Calculated properties

We ran DFT-HSE06 on alpha-gadolinium molybdate and found that its calculated band gap E<sub>g</sub> is 4.70 eV.

When Ca<sub>3</sub>SrO<sub>4</sub> (space group Pm-3m, no. 221) (biaxial ε<sub>∥</sub> = +1%, (001) plane) is calculated with DFT-PBEsol, the minimum optical phonon frequency ω<sub>min</sub> at the Γ point (imaginary modes negative) is 144.6 1/cm, the mean electronic dielectric constant ε<sub>∞</sub> is 3.867, the polarization-averaged long-wavelength refractive index is 1.966 and the Δn (n<sub>e</sub> − n<sub>o</sub>) is 0.004.

When the cubic Ag(111)/tetragonal YPO<sub>4</sub>(110) interface is calculated with r²SCAN+rVV10 (remark: this method failed a lab check: work of separation), the work of separation (WoS) is 0.58 J/m^2.

When La6MnZnN2 (space group I4/mmm) (+2.4% biaxial strain in the (110) plane) is calculated with vdW-DF2, the net magnetization is 0.35 μB per atom.